| compound | theory | remark | electronic dielectric constant | static dielectric constant |
|---|---|---|---|---|
| a-Ge16P6Se67Si11 | r²SCAN+rVV10 | a learned potential made the glass | 5.53 | 7.24 |
| a-Si0.59Sr0.24La0.17OxNy (N/(N+O) = 0.34) | r²SCAN+rVV10 | a learned potential made the glass | 3.37 | 12.2 |
| a-Ta0.5Ti0.22Ge0.2Nb0.08O2.29 | r²SCAN+rVV10 | a learned potential made the glass | 4.09 | 16.2 |
| amorphous Si76Al24 oxynitride with 18% N | r²SCAN+rVV10 | a learned potential made the glass | 2.57 | 5.54 |
| a-Ge29S22Sb12Se37 | r²SCAN+rVV10 | a learned potential made the glass | 8.22 | 16.5 |
| a-S32Si29Te39 | r²SCAN+rVV10 | a learned potential made the glass | 6.16 | 8.06 |
| a-Al0.68Ba0.32O1.34 | r²SCAN+rVV10 | a learned potential made the glass | 2.88 | 11.7 |
| amorphous Zn56Sn34W10 oxide | r²SCAN+rVV10 | a learned potential made the glass | 4.24 | 15.8 |
| a-In0.88W0.12O1.68 | r²SCAN+rVV10 | a learned potential made the glass | 4.43 | 17.5 |
| a-Si–B–N–H (10 at.% Si, 52 at.% B, 21 at.% N and 17 at.% H, 1.729 g/cm3) | r²SCAN+rVV10 | a learned potential made the glass | 5.40 | 7.61 |
| amorphous Ta52Ba19Ti17Ge12 oxide | r²SCAN+rVV10 | a learned potential made the glass | 3.98 | 16.9 |
| a-Hf0.92Si0.08O2 | r²SCAN+rVV10 | a learned potential made the glass | 4.16 | 18.0 |
| amorphous Sn59Zn41 oxide | r²SCAN+rVV10 | a learned potential made the glass | 4.29 | 15.2 |
| amorphous Sn54Al24Zn22 oxide | r²SCAN+rVV10 | a learned potential made the glass | 3.90 | 13.9 |
| amorphous Si35Se65 | r²SCAN+rVV10 | a learned potential made the glass | 4.78 | 6.44 |
| a-Nb0.33Al0.29Ti0.2Ge0.18O2.02 | r²SCAN+rVV10 | a learned potential made the glass | 3.98 | 14.7 |